Calculated properties

- a-Hf27.5Lu12.9O29.8N29.8: r2SCAN+rVV10 (remark: a learned potential made the glass; this method failed its lab check; its conductivities tend to be low) κ_AF(100 K) 0.393 W/mK, κ_AF(150 K) 0.518 W/mK, κ_AF(200 K) 0.615 W/mK, κ_AF(250 K) 0.686 W/mK, κ_AF(400 K) 0.802 W/mK, κ_AF(500 K) 0.838 W/mK
- amorphous silicon-antimony-tellurium-selenium (13 at.% Si, 20 at.% Sb, 35 at.% Te and 32 at.% Se): r2SCAN+rVV10 (remark: a learned potential made the glass; this method failed its lab check; its conductivities tend to be low) κ_AF(100 K) 0.123 W/mK, κ_AF(150 K) 0.128 W/mK, κ_AF(200 K) 0.130 W/mK, κ_AF(250 K) 0.131 W/mK, κ_AF(400 K) 0.133 W/mK, κ_AF(500 K) 0.133 W/mK
- a-La-Hf-Zr-Te-O (cation ratio La:Hf:Zr:Te = 59:31:5:5): r2SCAN+rVV10 (remark: a learned potential made the glass; this method failed its lab check; its conductivities tend to be low) κ_AF(600 K) 0.812 W/mK
- amorphous arsenic-antimony-sulfur (29 at.% As, 33 at.% Sb and 38 at.% S): r2SCAN+rVV10 (remark: a learned potential made the glass; this method failed its lab check; its conductivities tend to be low) κ_AF(600 K) 0.166 W/mK
- amorphous Ge39Ba37Si24 oxide: r2SCAN+rVV10 (remark: a learned potential made the glass; this method failed its lab check; its conductivities tend to be low) κ_AF(100 K) 0.306 W/mK, κ_AF(150 K) 0.372 W/mK, κ_AF(200 K) 0.411 W/mK, κ_AF(250 K) 0.437 W/mK, κ_AF(400 K) 0.480 W/mK, κ_AF(500 K) 0.495 W/mK
- a-Al-Si-Hf-Mg-O (cation ratio Al:Si:Hf:Mg = 33:31:24:12): r2SCAN+rVV10 (remark: a learned potential made the glass; this method failed its lab check; its conductivities tend to be low) κ_AF(600 K) 1.03 W/mK
- amorphous Ge44Sb20S36: r2SCAN+rVV10 (remark: a learned potential made the glass; this method failed its lab check; its conductivities tend to be low) κ_AF(600 K) 0.214 W/mK
- a-Si-Al-Zr-O (cation ratio Si:Al:Zr = 69:20:11): r2SCAN+rVV10 (remark: a learned potential made the glass; this method failed its lab check; its conductivities tend to be low) κ_AF(100 K) 0.429 W/mK, κ_AF(150 K) 0.594 W/mK, κ_AF(200 K) 0.709 W/mK, κ_AF(250 K) 0.792 W/mK, κ_AF(400 K) 0.941 W/mK, κ_AF(500 K) 0.995 W/mK
- amorphous Ta74Bi14Ti12 oxide: r2SCAN+rVV10 (remark: a learned potential made the glass; this method failed its lab check; its conductivities tend to be low) κ_AF(100 K) 0.347 W/mK, κ_AF(150 K) 0.473 W/mK, κ_AF(200 K) 0.566 W/mK, κ_AF(250 K) 0.635 W/mK, κ_AF(400 K) 0.754 W/mK, κ_AF(500 K) 0.793 W/mK
- a-Si17.2Al9.4Zr9.4Sr4.9O33.1N26: r2SCAN+rVV10 (remark: a learned potential made the glass; this method failed its lab check; its conductivities tend to be low) κ_AF(100 K) 0.394 W/mK, κ_AF(150 K) 0.565 W/mK, κ_AF(200 K) 0.691 W/mK, κ_AF(250 K) 0.784 W/mK, κ_AF(400 K) 0.946 W/mK, κ_AF(500 K) 1.00 W/mK
- amorphous Lu/Si-doped Al2O3 (12 cation % Lu and 5 cation % Si): r2SCAN+rVV10 (remark: a learned potential made the glass; this method failed its lab check; its conductivities tend to be low) κ_AF(600 K) 1.46 W/mK
- a-Mg-Al-Si-Na-O (cation ratio Mg:Al:Si:Na = 38:31:20:11): r2SCAN+rVV10 (remark: a learned potential made the glass; this method failed its lab check; its conductivities tend to be low) κ_AF(600 K) 1.32 W/mK
- a-Al19.1Hf16.7Si2Zr2O40.3N19.9: r2SCAN+rVV10 (remark: a learned potential made the glass; this method failed its lab check; its conductivities tend to be low) κ_AF(100 K) 0.340 W/mK, κ_AF(150 K) 0.503 W/mK, κ_AF(200 K) 0.635 W/mK, κ_AF(250 K) 0.736 W/mK, κ_AF(400 K) 0.910 W/mK, κ_AF(500 K) 0.967 W/mK
- a-Hf-Sc-O (cation ratio Hf:Sc = 51:49): r2SCAN+rVV10 (remark: a learned potential made the glass; this method failed its lab check; its conductivities tend to be low) κ_AF(100 K) 0.424 W/mK, κ_AF(150 K) 0.615 W/mK, κ_AF(200 K) 0.758 W/mK, κ_AF(250 K) 0.859 W/mK, κ_AF(400 K) 1.02 W/mK, κ_AF(500 K) 1.06 W/mK
- amorphous Sn55In39W6 oxide: r2SCAN+rVV10 (remark: a learned potential made the glass; this method failed its lab check; its conductivities tend to be low) κ_AF(100 K) 0.420 W/mK, κ_AF(150 K) 0.551 W/mK, κ_AF(200 K) 0.641 W/mK, κ_AF(250 K) 0.704 W/mK, κ_AF(400 K) 0.802 W/mK, κ_AF(500 K) 0.832 W/mK
- a-Sn-Ga-Hf-O (cation ratio Sn:Ga:Hf = 51:30:19): r2SCAN+rVV10 (remark: a learned potential made the glass; this method failed its lab check; its conductivities tend to be low) κ_AF(100 K) 0.421 W/mK, κ_AF(150 K) 0.573 W/mK, κ_AF(200 K) 0.682 W/mK, κ_AF(250 K) 0.760 W/mK, κ_AF(400 K) 0.886 W/mK, κ_AF(500 K) 0.925 W/mK
- amorphous P-doped SiO2 (19 cation % P): r2SCAN+rVV10 (remark: a learned potential made the glass; this method failed its lab check; its conductivities tend to be low) κ_AF(100 K) 0.420 W/mK, κ_AF(150 K) 0.583 W/mK, κ_AF(200 K) 0.699 W/mK, κ_AF(250 K) 0.784 W/mK, κ_AF(400 K) 0.940 W/mK, κ_AF(500 K) 0.998 W/mK
- a-Si30.9Ba8.2Mg3.9O23.4N33.7: r2SCAN+rVV10 (remark: a learned potential made the glass; this method failed its lab check; its conductivities tend to be low) κ_AF(600 K) 0.953 W/mK
- a-Si39O26.8N34.1: r2SCAN+rVV10 (remark: a learned potential made the glass; this method failed its lab check; its conductivities tend to be low) κ_AF(600 K) 1.56 W/mK
- a-Ti-Nb-Zr-Si-O (cation ratio Ti:Nb:Zr:Si = 30:27:24:19): r2SCAN+rVV10 (remark: a learned potential made the glass; this method failed its lab check; its conductivities tend to be low) κ_AF(100 K) 0.436 W/mK, κ_AF(150 K) 0.614 W/mK, κ_AF(200 K) 0.742 W/mK, κ_AF(250 K) 0.835 W/mK, κ_AF(400 K) 0.994 W/mK, κ_AF(500 K) 1.05 W/mK
- a-Sn-In-W-O (cation ratio Sn:In:W = 60:20:20): r2SCAN+rVV10 (remark: a learned potential made the glass; this method failed its lab check; its conductivities tend to be low) κ_AF(100 K) 0.383 W/mK, κ_AF(150 K) 0.508 W/mK, κ_AF(200 K) 0.595 W/mK, κ_AF(250 K) 0.656 W/mK, κ_AF(400 K) 0.754 W/mK, κ_AF(500 K) 0.785 W/mK
- amorphous Al43Y38Hf19 oxide: r2SCAN+rVV10 (remark: a learned potential made the glass; this method failed its lab check; its conductivities tend to be low) κ_AF(100 K) 0.421 W/mK, κ_AF(150 K) 0.599 W/mK, κ_AF(200 K) 0.731 W/mK, κ_AF(250 K) 0.826 W/mK, κ_AF(400 K) 0.982 W/mK, κ_AF(500 K) 1.03 W/mK
- amorphous antimony-tellurium-selenium (15 at.% Sb, 10 at.% Te and 75 at.% Se): r2SCAN+rVV10 (remark: a learned potential made the glass; this method failed its lab check; its conductivities tend to be low) κ_AF(600 K) 0.145 W/mK
- a-Si-Y-Sr-O (cation ratio Si:Y:Sr = 68:24:8): r2SCAN+rVV10 (remark: a learned potential made the glass; this method failed its lab check; its conductivities tend to be low) κ_AF(600 K) 0.866 W/mK